First-principles data

When n-type conduction in orthorhombic SnK2O2 (P212121) is calculated with r2SCAN + spin-orbit coupling, the thermopower at 300 K for a doping level of 1e+18 cm⁻³ is -580 μV/K, the thermopower at 300 K for a doping level of 1e+19 cm⁻³ is -384 μV/K, the thermopower at 300 K for a doping level of 1e+20 cm⁻³ is -207 μV/K and the thermopower at 300 K for a doping level of 1e+21 cm⁻³ is -93 μV/K.
When holes in orthorhombic C4H14F5InN2 (Ibam) is calculated with r2SCAN + spin-orbit coupling (remark: The holes are so heavy that they may hop rather than move in bands, which the calculation assumes), the thermopower at 300 K for a doping level of 1e+18 cm⁻³ is 791 μV/K, the thermopower at 300 K for a doping level of 1e+19 cm⁻³ is 592 μV/K, the thermopower at 300 K for a doping level of 1e+20 cm⁻³ is 394 μV/K and the thermopower at 300 K for a doping level of 1e+21 cm⁻³ is 198 μV/K.
We ran r2SCAN + spin-orbit coupling on electrons in BaCaGe (Pnma) (remark: The undoped crystal's own electrons and holes change the coefficient by 10 μV/K or more up to 10¹⁸ per cm³ at 600 K and up to 10¹⁹ at 900 K, and the second set's often at heavier doping and lower temperature too. Those values hang on the gap, and on giving electrons and holes the same relaxation time. r2SCAN usually makes a gap too narrow. HSE06 gives these bands a gap of 0.68 eV) and found that its thermopower at 300 K for a doping level of 1e+18 cm⁻³ is -365 μV/K, its thermopower at 300 K for a doping level of 1e+19 cm⁻³ is -180 μV/K, its thermopower at 300 K for a doping level of 1e+20 cm⁻³ is -63 μV/K and its thermopower at 300 K for a doping level of 1e+21 cm⁻³ is -28 μV/K.
We ran r2SCAN + spin-orbit coupling on n-type conduction in tetragonal AlTlSe2 (I4/mcm) (remark: The undoped crystal's own electrons and holes change the coefficient by 10 μV/K or more up to 10¹⁸ per cm³ at 900 K, and the second set's often at heavier doping and lower temperature too. Those values hang on the gap, and on giving electrons and holes the same relaxation time. r2SCAN usually makes a gap too narrow. HSE06 gives these bands a gap of 0.79 eV) and found that its thermopower at 300 K for a doping level of 1e+18 cm⁻³ is -350 μV/K, its thermopower at 300 K for a doping level of 1e+19 cm⁻³ is -166 μV/K and its thermopower at 300 K for a doping level of 1e+20 cm⁻³ is -53 μV/K.
When holes in orthorhombic TaAgK2S4 (Fddd) is calculated with r2SCAN + spin-orbit coupling, the thermopower at 300 K for a doping level of 1e+18 cm⁻³ is 610 μV/K, the thermopower at 300 K for a doping level of 1e+19 cm⁻³ is 412 μV/K, the thermopower at 300 K for a doping level of 1e+20 cm⁻³ is 221 μV/K and the thermopower at 300 K for a doping level of 1e+21 cm⁻³ is 76 μV/K.
When n-type conduction in monoclinic MgSr2TeO6 (C2/m) is calculated with HSE06 + spin-orbit coupling, the thermopower at 300 K for a doping level of 1e+18 cm⁻³ is -384 μV/K, the thermopower at 300 K for a doping level of 1e+19 cm⁻³ is -195 μV/K and the thermopower at 300 K for a doping level of 1e+20 cm⁻³ is -60 μV/K.
When n-type conduction in icosahedral boron arsenide (B6As) is calculated with r2SCAN + spin-orbit coupling, the thermopower at 300 K for a doping level of 1e+18 cm⁻³ is -483 μV/K, the thermopower at 300 K for a doping level of 1e+19 cm⁻³ is -288 μV/K, the thermopower at 300 K for a doping level of 1e+20 cm⁻³ is -119 μV/K and the thermopower at 300 K for a doping level of 1e+21 cm⁻³ is -33 μV/K.
When n-type conduction in monoclinic Cd2Ba3Sb4 (C2/m) is calculated with r2SCAN + spin-orbit coupling (remark: The undoped crystal's own electrons and holes change the coefficient by 10 μV/K or more up to 10²⁰ per cm³ at 300 K, up to 10²⁰ at 600 K and up to 10²⁰ at 900 K, and the second set's often at heavier doping and lower temperature too. Those values hang on the overlap, and on giving electrons and holes the same relaxation time. r2SCAN can close a real gap. HSE06 gives these bands no gap), the thermopower at 300 K for a doping level of 1e+18 cm⁻³ is -9 μV/K, the thermopower at 300 K for a doping level of 1e+19 cm⁻³ is -11 μV/K, the thermopower at 300 K for a doping level of 1e+20 cm⁻³ is -28 μV/K and the thermopower at 300 K for a doping level of 1e+21 cm⁻³ is -10 μV/K.
We ran HSE06 + spin-orbit coupling on electrons in SrY2GeN4 (Cmcm) and found that its thermopower at 300 K for a doping level of 1e+18 cm⁻³ is -403 μV/K, its thermopower at 300 K for a doping level of 1e+19 cm⁻³ is -213 μV/K and its thermopower at 300 K for a doping level of 1e+20 cm⁻³ is -70 μV/K.
We ran r2SCAN + spin-orbit coupling on n-type conduction in monoclinic Sr5Ge2N6 (C2/c) and found that its thermopower at 300 K for a doping level of 1e+18 cm⁻³ is -340 μV/K, its thermopower at 300 K for a doping level of 1e+19 cm⁻³ is -158 μV/K and its thermopower at 300 K for a doping level of 1e+20 cm⁻³ is -44 μV/K.
We ran HSE06 + spin-orbit coupling on holes in rhombohedral AgLi2Ge (R-3m) and found that its thermopower at 300 K for a doping level of 1e+18 cm⁻³ is 3 μV/K, its thermopower at 300 K for a doping level of 1e+19 cm⁻³ is 3 μV/K and its thermopower at 300 K for a doping level of 1e+20 cm⁻³ is 3 μV/K.
When n-type conduction in K2NiF4-type distrontium titanate is calculated with r2SCAN + spin-orbit coupling, the thermopower at 300 K for a doping level of 1e+18 cm⁻³ is -544 μV/K, the thermopower at 300 K for a doping level of 1e+19 cm⁻³ is -346 μV/K, the thermopower at 300 K for a doping level of 1e+20 cm⁻³ is -150 μV/K and the thermopower at 300 K for a doping level of 1e+21 cm⁻³ is -21 μV/K.
When holes in NaCl-type strontium monotelluride is calculated with r2SCAN + spin-orbit coupling, the thermopower at 300 K for a doping level of 1e+18 cm⁻³ is 464 μV/K, the thermopower at 300 K for a doping level of 1e+19 cm⁻³ is 270 μV/K, the thermopower at 300 K for a doping level of 1e+20 cm⁻³ is 104 μV/K and the thermopower at 300 K for a doping level of 1e+21 cm⁻³ is 29 μV/K.
We ran r2SCAN + spin-orbit coupling on n-type conduction in trigonal Cu2CaS2 (P-3m1) and found that its thermopower at 300 K for a doping level of 1e+18 cm⁻³ is -303 μV/K, its thermopower at 300 K for a doping level of 1e+19 cm⁻³ is -129 μV/K and its thermopower at 300 K for a doping level of 1e+20 cm⁻³ is -36 μV/K.
We ran HSE06 + spin-orbit coupling on electrons in C8H6CdCl2N4 (Cmcm) and found that its thermopower at 300 K for a doping level of 1e+18 cm⁻³ is -689 μV/K, its thermopower at 300 K for a doping level of 1e+19 cm⁻³ is -491 μV/K, its thermopower at 300 K for a doping level of 1e+20 cm⁻³ is -293 μV/K and its thermopower at 300 K for a doping level of 1e+21 cm⁻³ is -95 μV/K.
When holes in rhombohedral SnInCo3S2 (R-3m) is calculated with HSE06 + spin-orbit coupling, the thermopower at 300 K for a doping level of 1e+18 cm⁻³ is 397 μV/K, the thermopower at 300 K for a doping level of 1e+19 cm⁻³ is 237 μV/K, the thermopower at 300 K for a doping level of 1e+20 cm⁻³ is 132 μV/K and the thermopower at 300 K for a doping level of 1e+21 cm⁻³ is 41 μV/K.
When n-type conduction in triclinic TeSO5 (P-1) is calculated with HSE06 + spin-orbit coupling (remark: The electrons are so heavy that they may hop rather than move in bands, which the calculation assumes), the thermopower at 300 K for a doping level of 1e+18 cm⁻³ is -683 μV/K, the thermopower at 300 K for a doping level of 1e+19 cm⁻³ is -485 μV/K, the thermopower at 300 K for a doping level of 1e+20 cm⁻³ is -285 μV/K and the thermopower at 300 K for a doping level of 1e+21 cm⁻³ is -82 μV/K.
We ran r2SCAN + spin-orbit coupling on n-type conduction in monoclinic Ca5GeSe6 (C2/m) and found that its thermopower at 300 K for a doping level of 1e+18 cm⁻³ is -502 μV/K, its thermopower at 300 K for a doping level of 1e+19 cm⁻³ is -306 μV/K, its thermopower at 300 K for a doping level of 1e+20 cm⁻³ is -130 μV/K and its thermopower at 300 K for a doping level of 1e+21 cm⁻³ is -30 μV/K.
We ran HSE06 + spin-orbit coupling on n-type conduction in ilmenite cadmium metatitanate and found that its thermopower at 300 K for a doping level of 1e+18 cm⁻³ is -720 μV/K, its thermopower at 300 K for a doping level of 1e+19 cm⁻³ is -521 μV/K, its thermopower at 300 K for a doping level of 1e+20 cm⁻³ is -323 μV/K and its thermopower at 300 K for a doping level of 1e+21 cm⁻³ is -127 μV/K.
When holes in tetragonal SnBeAg2S4 (I-4) is calculated with HSE06 + spin-orbit coupling, the thermopower at 300 K for a doping level of 1e+18 cm⁻³ is 636 μV/K, the thermopower at 300 K for a doping level of 1e+19 cm⁻³ is 441 μV/K, the thermopower at 300 K for a doping level of 1e+20 cm⁻³ is 264 μV/K and the thermopower at 300 K for a doping level of 1e+21 cm⁻³ is 122 μV/K.
When holes in 2H epsilon-gallium monoselenide is calculated with HSE06 + spin-orbit coupling, the thermopower at 300 K for a doping level of 1e+18 cm⁻³ is 429 μV/K, the thermopower at 300 K for a doping level of 1e+19 cm⁻³ is 237 μV/K, the thermopower at 300 K for a doping level of 1e+20 cm⁻³ is 84 μV/K and the thermopower at 300 K for a doping level of 1e+21 cm⁻³ is 6 μV/K.
When n-type conduction in monoclinic PdSO4 (palladous sulfate) (C2/c) is calculated with HSE06 + spin-orbit coupling, the thermopower at 300 K for a doping level of 1e+18 cm⁻³ is -647 μV/K, the thermopower at 300 K for a doping level of 1e+19 cm⁻³ is -449 μV/K, the thermopower at 300 K for a doping level of 1e+20 cm⁻³ is -255 μV/K and the thermopower at 300 K for a doping level of 1e+21 cm⁻³ is -92 μV/K.
We ran r2SCAN + spin-orbit coupling on holes in dirhodium trioxide(II) (remark: The undoped crystal's own electrons and holes change the coefficient by 10 μV/K or more up to 10¹⁸ per cm³ at 600 K and up to 10¹⁹ at 900 K, and the second set's often at heavier doping and lower temperature too. Those values, of which some even have their sign reversed, hang on the gap, and on giving electrons and holes the same relaxation time. r2SCAN usually makes a gap too narrow. HSE06 gives these bands a gap of 2.53 eV) and found that its thermopower at 300 K for a doping level of 1e+18 cm⁻³ is 716 μV/K, its thermopower at 300 K for a doping level of 1e+19 cm⁻³ is 518 μV/K, its thermopower at 300 K for a doping level of 1e+20 cm⁻³ is 326 μV/K and its thermopower at 300 K for a doping level of 1e+21 cm⁻³ is 164 μV/K.
We ran r2SCAN + spin-orbit coupling on holes in monoclinic SnCaSr2Se4 (P2/m) and found that its thermopower at 300 K for a doping level of 1e+18 cm⁻³ is 472 μV/K, its thermopower at 300 K for a doping level of 1e+19 cm⁻³ is 281 μV/K, its thermopower at 300 K for a doping level of 1e+20 cm⁻³ is 137 μV/K and its thermopower at 300 K for a doping level of 1e+21 cm⁻³ is 70 μV/K.